{"formula": "In5PAs4", "sg": "I-4", "xc": "DFT-r2SCAN", "unit cell volume [Å³]": 558.3, "number of formula units Z": 2}
{"formula": "ScNbSi2", "sg": "Pmc21", "xc": "PET-OMat-S (machine-learned potential)", "cell volume V (Z = 2) [Å³]": 131.6, "volume per atom [Å³]": 16.45}
{"formula": "Y2ScAlN4", "sg": "P2/m", "xc": "DFT-r2SCAN", "cell volume [Å³]": 98.43, "number of formula units Z": 1}
{"formula": "Cu3Au-type Ni3Pt", "xc": "EAM (force field)", "volume of the unit cell [Å³]": 45.80, "number of formula units Z": 1, "volume per atom [Å³]": 11.45}
{"formula": "Ba4Au9Al13", "sg": "P-6m2", "xc": "DFT-r2SCAN", "unit-cell volume (Z = 1) [Å³]": 544.7}
{"formula": "LaFe2In", "sg": "Pmma", "xc": "DFT-r2SCAN", "unit cell volume [Å³]": 165.8, "number of formula units Z": 2}
{"formula": "KNa11Al4F24", "sg": "R3", "xc": "DFT-r2SCAN", "conventional cell volume (hexagonal axes) [Å³]": 1451, "number of atoms in the cell": 120}
{"formula": "La5AgS8", "sg": "F-43m", "xc": "DFT-r2SCAN", "volume of the unit cell [Å³]": 1701, "number of formula units Z": 4}
{"formula": "Tb4FeCr3O12", "sg": "P21/c", "xc": "r²SCAN+rVV10", "unit cell volume [Å³]": 438.4, "number of formula units Z": 2}
{"formula": "Sr2Pt8As", "sg": "Amm2", "xc": "DFT-r2SCAN", "cell volume V [Å³]": 419.1, "number of formula units Z": 2, "volume per atom [Å³]": 19.05}
{"formula": "Sc3InN4", "sg": "Pm-3m", "xc": "DFT-r2SCAN", "unit cell volume [Å³]": 93.77, "number of formula units Z": 1}
{"formula": "Ta8Ir", "sg": "R-3", "xc": "DFT-r2SCAN", "unit cell volume (hexagonal axes) [Å³]": 470.9, "number of formula units Z": 3}
{"formula": "HfZrNi2", "sg": "Pmma", "xc": "DFT-r2SCAN", "unit cell volume [Å³]": 130.1, "number of atoms in the cell": 8, "volume per atom [Å³]": 16.26}
{"formula": "InGa2AlAs4", "sg": "P-42m", "xc": "SOGGA11", "conventional cell volume [Å³]": 193.7, "number of formula units Z": 1, "volume per atom [Å³]": 24.21}
{"formula": "KPb2Cl5", "sg": "P21/c", "xc": "DFT-HSE06", "remark": "it relaxed far from the starting structure", "unit cell volume (32 atoms) [Å³]": 918.7}
{"formula": "SrPtF6", "sg": "R-3", "xc": "DFT-r2SCAN", "unit cell volume (hexagonal axes) [Å³]": 307.4, "number of formula units Z": 3}
{"formula": "Nb4Si3", "sg": "C2/c", "xc": "DFT-r2SCAN", "unit cell volume [Å³]": 2216, "number of atoms in the cell": 140}
{"formula": "Lu2Zn2O5", "sg": "C2/c", "xc": "DFT-r2SCAN", "unit-cell volume [Å³]": 472.0, "number of atoms in the cell": 36}
{"formula": "rammelsbergite (NiAs2)", "sg": "Pnnm", "xc": "DFT-PBE", "unit cell volume (Z = 2) [Å³]": 100.3}
{"formula": "Sr2ZnSb2", "sg": "Ibam", "xc": "r²SCAN+rVV10", "unit cell volume (Z = 4) [Å³]": 629.4}
{"formula": "La2ScPd2", "sg": "P4/mbm", "xc": "DFT-r2SCAN", "cell volume [Å³]": 251.9, "number of atoms in the cell": 10}
{"formula": "Ti4CrFe2Ir", "sg": "R3m", "xc": "SevenNet-0 (machine-learned potential)", "unit cell volume (hexagonal axes) [Å³]": 329.0, "number of formula units Z": 3}
{"formula": "Au4Sb2O5", "sg": "Pnna", "xc": "DFT-HSE06", "unit cell volume [Å³]": 751.1, "number of formula units Z": 4}
{"formula": "C2F6O3", "sg": "P-1", "xc": "r²SCAN+D3(BJ)", "conventional cell volume (22 atoms) [Å³]": 268.1}
{"formula": "YVS4", "sg": "P-1", "xc": "LDA+U", "unit cell volume (Z = 2) [Å³]": 273.2}
{"formula": "Nb4Pt2In5", "sg": "P2/m", "xc": "PET-MAD-S 1.6 (machine-learned potential)", "cell volume [Å³]": 209.4, "number of formula units Z": 1, "volume per atom [Å³]": 19.04}
{"formula": "TeO2Cl2", "sg": "Fdd2", "xc": "r²SCAN+D3(BJ)", "unit cell volume (40 atoms) [Å³]": 962.6}
{"formula": "Mn3Fe", "sg": "Immm", "xc": "DFT-r2SCAN", "cell volume V [Å³]": 100.6, "number of atoms in the cell": 8}
{"formula": "Ca2La4Sn2PN", "sg": "I4/mmm", "xc": "MS0", "unit cell volume (20 atoms) [Å³]": 582.3}
{"formula": "Sr5N3", "sg": "Cmcm", "xc": "r²SCAN+rVV10", "unit cell volume [Å³]": 826.9, "number of formula units Z": 4}
{"formula": "Ba3(BO3)As", "sg": "P63/mmc", "xc": "r²SCAN+rVV10", "unit cell volume (16 atoms) [Å³]": 362.9}
{"formula": "In2Ga2Sb3As", "sg": "C2", "xc": "DFT-r2SCAN", "unit-cell volume [Å³]": 482.5, "number of formula units Z": 2}